* L12 Fe3Ni in Pm-3m, No. 221: PBEsol (remark: doubtful) unit cell volume (Z = 1) 42.17 Å³
* Rb2C2 in P-62m, No. 189: r2SCAN volume of the unit cell (12 atoms) 329.0 Å³, volume per atom 27.42 Å³
* CaZn in Fd-3m: r2SCAN unit cell volume 2332 Å³, number of formula units Z 48, volume per atom 24.29 Å³
* TiVGe2Si2 in F222, No. 22: MACE-MPA-0 (machine-learned potential) cell volume V 343.8 Å³, number of atoms in the cell 24
* Au2ZnGa2 in P6_3/mmc, No. 194: r2SCAN cell volume V 185.7 Å³, number of atoms in the cell 10, volume per atom 18.57 Å³
* HfCuSn in P4/nmm, No. 129: PBEsol unit cell volume (Z = 2) 109.3 Å³, volume per atom 18.22 Å³
* RbTlGeO3 in P-1, No. 2: r2SCAN unit cell volume 245.5 Å³, number of formula units Z 2, volume per atom 20.46 Å³
* 4H-ZnS in P6_3mc, No. 186: LDA volume of the conventional unit cell (Z = 4) 151.7 Å³, volume per atom 18.96 Å³
* Co3NiPt12 in P4/mmm, No. 123: r2SCAN unit cell volume 231.0 Å³, number of formula units Z 1
* TiAl4 in Immm, No. 71: EAM (force field) (remark: doubtful: it relaxed to a cell whose proportions differ from the given one's by over 8%) unit cell volume (10 atoms) 164.5 Å³
* Ti2Te2P in R-3m, No. 166: optB88-vdW unit cell volume (hexagonal axes) 341.9 Å³, number of formula units Z 3
* CaNi2(VO)2(PO4)4 in Pmc2_1, No. 26: r2SCAN+U cell volume 671.8 Å³, number of formula units Z 2
* Ti4CuGaN2 in P-6m2, No. 187: r2SCAN conventional cell volume 101.1 Å³, number of formula units Z 1
* PbAg2Se2 in P-3m1, No. 164: r2SCAN unit cell volume (Z = 1) 123.2 Å³
* zinc-blende AlP in F-43m, No. 216: PBE conventional cell volume 167.2 Å³, number of atoms in the cell 8
* Pb2SSe in R-3m, No. 166: r2SCAN volume of the unit cell (hexagonal axes) 336.4 Å³, number of formula units Z 3
* Ti2NiGe2 in Immm, No. 71: r2SCAN cell volume (10 atoms) 148.0 Å³
* HfAu4Cd in C2/m, No. 12: GAM unit cell volume 234.0 Å³, number of formula units Z 2
* B6As5Sb in Pm, No. 6: LDA volume of the unit cell (12 atoms) 168.8 Å³, volume per atom 14.07 Å³
* MgHgZn2Te4 in R3m, No. 160: LDA cell volume V (hexagonal axes, 24 atoms) 727.6 Å³
* Mg5HgS3Te3 in P3m1, No. 156: PBE cell volume V (12 atoms) 348.4 Å³
* LaGa4 in I4/mmm, No. 139: PBEsol cell volume V (Z = 2) 199.2 Å³, volume per atom 19.92 Å³
* LaAsTe in Pnma, No. 62: MS-PBEl volume of the unit cell 346.7 Å³, number of atoms in the cell 12
* HfZr3Mo8O32 in C2, No. 5: r2SCANh volume of the conventional unit cell (88 atoms) 1139 Å³
* Sn2ZrTiO6 in P4mm, No. 99: SevenNet-l3i5 (machine-learned potential) unit cell volume 143.7 Å³, number of formula units Z 1
* zinc-blende AlAs in F-43m: PBE unit cell volume 188.5 Å³, number of atoms in the cell 8
* YAuGe in P6_3mc, No. 186: PET-OMat-S (machine-learned potential) conventional cell volume (6 atoms) 127.3 Å³
* InAuCuSn in P3m1, No. 156: PET-MAD-S 1.6 (machine-learned potential) unit cell volume (Z = 1) 81.89 Å³, volume per atom 20.47 Å³
* ScZrV2P2 in I4mm, No. 107: r2SCAN+SOC cell volume (Z = 2) 184.1 Å³
* SrN3Cl in P2_1/m, No. 11: HSE06 unit-cell volume (10 atoms) 172.6 Å³, volume per atom 17.26 Å³
* ordered In0.75Al0.25As in Pmm2, No. 25: PBE volume of the unit cell 223.6 Å³, number of atoms in the cell 8
* Fe5Si3 in R-3m, No. 166: r2SCAN unit cell volume (hexagonal axes) 250.1 Å³, number of formula units Z 3